Simulation summary

1. monoclinic GaMn$_5$ (C2/m, monoclinic): r2SCAN net magnetic moment per f.u. 0.00 μB
2. orthorhombic PdNaKF$_4$ (Pmmm, orthorhombic): r²SCAN+rVV10 net magnetic moment per f.u. 0.00 μB
3. hexagonal RuLaI (P6$_3$/mmc, hexagonal): r²SCAN+rVV10 net magnetic moment per f.u. 0.5 μB
4. monoclinic Na$_2$FeSO$_4$F$_2$ (C2/c, monoclinic): r2SCAN net magnetic moment per f.u. 0.00 μB
5. orthorhombic NaSi$_3$As$_3$ (Cmc2$_1$, orthorhombic): r²SCAN+rVV10 net magnetic moment per f.u. 0.00 μB
6. hexagonal GaCs$_2$H$_3$ (P6$_3$mc, hexagonal): HSEsol net magnetic moment per f.u. 0.00 μB
7. rhombohedral HfMgO$_3$ (R3c, rhombohedral): HSE06 net magnetic moment per f.u. 0.00 μB
8. rhombohedral PdCa$_4$O$_6$ (R$\bar{3}$c, rhombohedral): r2SCAN net magnetic moment per f.u. 0.00 μB
9. orthorhombic Ga$_2$NiCoSc$_2$ (Pmc2$_1$, orthorhombic): PBE net magnetic moment per f.u. 0.00 μB
10. monoclinic FeMn$_2$O$_5$ (P2$_1$/m, monoclinic): r²SCAN+U net magnetic moment per f.u. 0.00 μB
11. tetragonal Ir$_3$Hf$_2$Yb (P4/mmm, tetragonal): r2SCAN net magnetic moment per f.u. 0.00 μB
12. monoclinic Cr$_{22}$CoCd$_7$S$_{40}$ (C2, monoclinic): r2SCAN net magnetic moment per f.u. 65.00 μB
13. hexagonal Ti$_3$Te$_4$ (P6$_3$/m, hexagonal): PBEsol net magnetic moment per f.u. 0.00 μB
14. orthorhombic Ga$_2$AuLa (Cmcm, orthorhombic): r²SCAN+rVV10 net magnetic moment per f.u. 0.00 μB
15. tetragonal W$_{18}$Ta$_4$SbP (P4mm, tetragonal): PBEsol net magnetic moment per f.u. 0.00 μB
16. tetragonal Al$_2$FeMn (P4/mmm, tetragonal): r2SCAN net magnetic moment per f.u. 0.00 μB